1. cesium gold fluoride Cs$_3$Au$_2$F in Cmcm, orthorhombic: HSE06 hybrid DFT calculated band-gap energy 2.56 eV
2. alpha-germanium telluride, Nb$_{Ge}$, Δμ at the growth limit of lowest defect ΔH$_f$: r2SCAN+rVV10 with HSE06 band edges formation energy (charge +3, Fermi level at VBM) 1.90 eV, formation energy (charge +2, Fermi level at VBM) 1.82 eV, formation energy (charge +1, Fermi level at VBM) 1.84 eV, formation energy (charge 0, Fermi level at VBM) 2.03 eV, formation energy (charge -2, Fermi level at VBM) 3.61 eV, formation energy (charge -3, Fermi level at VBM) 4.34 eV